Ti-Zn-Al-In compound Ti6Zn2AlIn3 [I4mm, No. 107] by r2SCAN -> lowest optical phonon at the zone centre (negative if imaginary) 86.68 cm⁻¹
Pb3MoO6 [R-3] by PBEsol -> lowest optical phonon at the zone centre (negative if imaginary) -56.14 cm⁻¹
B2 PdMn [Pm-3m, No. 221], +1.2% biaxial strain in the (001) plane by MACE-MPA-0 (machine-learned potential) (remark: not the ground state) -> lowest optical phonon at the zone centre (negative if imaginary) 177.6 cm⁻¹
In4BiSb2Se [I-42m], +2% biaxial strain in the (100) plane, other dimensions held by r2SCAN -> lowest optical phonon at the zone centre (negative if imaginary) 37.35 cm⁻¹
InHg2CuTeS3 [P1, No. 1], on the lattice of CuHg2GaTeS3 by MACE-MPA-0 (machine-learned potential) -> lowest optical phonon at the zone centre (negative if imaginary) 25.19 cm⁻¹
titanium germanide (Ti2Ge) [P63/mmc, No. 194], on the lattice of Ti2Sn by PBEsol -> lowest optical phonon at the zone centre (negative if imaginary) 103.7 cm⁻¹
La-Zn-Al compound LaZn2Al2 [I4/mmm, No. 139] by LDA -> lowest optical phonon at the zone centre (negative if imaginary) 96.47 cm⁻¹
ZnIn2Se4 [P-42m], +1% biaxial strain in the (001) plane by LDA -> lowest optical phonon at the zone centre (negative if imaginary) 52.57 cm⁻¹
rutile tin dioxide, +0.75% biaxial strain in the (100) plane by rigid-ion Morse (force field) -> lowest optical phonon at the zone centre (negative if imaginary) 171.1 cm⁻¹
Ba4N2HBr [R-3m, No. 166], -1.5% biaxial strain in the (0001) plane by PBEsol -> lowest optical phonon at the zone centre (negative if imaginary) 22.81 cm⁻¹
Mg-Zn-Al compound MgZnAl [I4mm, No. 107] by HSE12s -> lowest optical phonon at the zone centre (negative if imaginary) 125.3 cm⁻¹
Cr-Ru compound Cr4Ru [I4/m, No. 87] by r2SCAN -> lowest optical phonon at the zone centre (negative if imaginary) 174.7 cm⁻¹
InAlPSb [R3m], -1.2% uniaxial strain along [1-100] by r2SCAN -> lowest optical phonon at the zone centre (negative if imaginary) 32.50 cm⁻¹
AlB2-type zirconium diboride, -0.8% uniaxial strain along [1-100] by r2SCAN -> lowest optical phonon at the zone centre (negative if imaginary) 452.3 cm⁻¹
tin lead silicide (Sn4PbSi3) [R3m, No. 160] by r2SCAN -> lowest optical phonon at the zone centre (negative if imaginary) 31.21 cm⁻¹
Sc3Sb2S [Immm], on the lattice of Sc3As2S by HSE06 -> lowest optical phonon at the zone centre (negative if imaginary) 57.78 cm⁻¹
zinc germanium nitride (ZnGeN2) [R-3m, No. 166] by r2SCAN -> lowest optical phonon at the zone centre (negative if imaginary) 95.68 cm⁻¹, mean lattice thermal conductivity at 300 K 6.877 W/(m K), lattice thermal conductivity across the c axis at 300 K 8.123 W/(m K), mean lattice thermal conductivity at 300 K with a single isotope of each element 7.001 W/(m K)
2H-germanium by BEEF-vdW -> lowest optical phonon at the zone centre (negative if imaginary) 63.56 cm⁻¹
neptunium iron silicide (NpFe2Si2) [I4/mmm, No. 139], +4.5% biaxial strain in the (001) plane by PBEsol -> lowest optical phonon at the zone centre (negative if imaginary) 96.48 cm⁻¹
tetradymite-type Bi2Te2Se [R-3m] by PET-MAD-S 1.6+D3(BJ) (machine-learned potential) -> lowest optical phonon at the zone centre (negative if imaginary) 36.98 cm⁻¹
MgBa2TeO6 [Fm-3m, No. 225] by PET-OMat-S (machine-learned potential) -> lowest optical phonon at the zone centre (negative if imaginary) 118.0 cm⁻¹, mean lattice thermal conductivity at 300 K 5.415 W/(m K), mean lattice thermal conductivity at 300 K with a single isotope of each element 5.455 W/(m K)
CdI2-type silicon disulfide [P-3m1, No. 164], +1% uniaxial strain along [11-20] by rev-vdW-DF2 -> lowest optical phonon at the zone centre (negative if imaginary) 227.1 cm⁻¹, mean lattice thermal conductivity at 300 K 21.00 W/(m K), lattice thermal conductivity across the c axis at 300 K 30.08 W/(m K), lattice thermal conductivity along the c axis at 300 K 2.851 W/(m K), mean lattice thermal conductivity at 300 K with a single isotope of each element 21.26 W/(m K)
Pd-Al compound PdAl2 [Fm-3m, No. 225], +2.4% biaxial strain in the (001) plane by PET-MAD-S 1.6 (machine-learned potential) -> lowest optical phonon at the zone centre (negative if imaginary) 221.4 cm⁻¹
rocksalt zinc oxide [Fm-3m, No. 225], -0.75% uniaxial strain along [001] by PBEsol -> lowest optical phonon at the zone centre (negative if imaginary) 224.7 cm⁻¹, mean lattice thermal conductivity at 300 K 9.638 W/(m K), lattice thermal conductivity across the c axis at 300 K 9.308 W/(m K), lattice thermal conductivity along the c axis at 300 K 10.30 W/(m K), mean lattice thermal conductivity at 300 K with a single isotope of each element 9.767 W/(m K) [experiment: unstrained ZnO (P63mc): thermal conductivity 54 W/(m K) (single crystal, along c, 300 K); unstrained ZnO (wurtzite, P63mc): thermal conductivity 0.54 W/(cm K) (300 K), thermal conductivity 60 W/(m K) (in the basal plane)]